Calculated properties

## monoclinic nickel palladium niobium telluride NiPdNbTe3 (space group P2_1/m, #11)
r2SCAN+rVV10 results
unscreened plasma energy of free electrons: 2.11 eV
least unscreened plasma energy over polarisations: 0.96 eV
lowest plasmon: 17.53 eV
sunlight absorbed by an opaque piece: 55 %
daylight through a 10 nm film: 27 %
width of hyperbolic range: 0.00 eV

## Ba2Sr3Al9 (space group R-3m)
r²SCAN results
unscreened plasma energy of free electrons: 2.93 eV
least unscreened plasma energy over polarisations: 1.60 eV
lowest plasmon: 11.49 eV
sunlight absorbed by an opaque piece: 43 %
daylight through a 10 nm film: 20 %
width of hyperbolic range: 0.00 eV

## tetragonal Mn-Ir-Pt-Al compound MnIrPtAl (space group I-4m2, #119)
r²SCAN results
unscreened plasma energy of free electrons: 3.69 eV
least unscreened plasma energy over polarisations: 3.09 eV
lowest plasmon: 17.94 eV
sunlight absorbed by an opaque piece: 41 %
daylight through a 10 nm film: 16 %
width of hyperbolic range: 0.01 eV

## monoclinic La3CSe2 (space group C2/c, #15)
r2SCAN+rVV10 results
unscreened plasma energy of free electrons: 3.16 eV
least unscreened plasma energy over polarisations: 2.90 eV
lowest plasmon: 1.17 eV
width of clear window above plasmon: 0.06 eV
sunlight absorbed by an opaque piece: 68 %
daylight through a 10 nm film: 55 %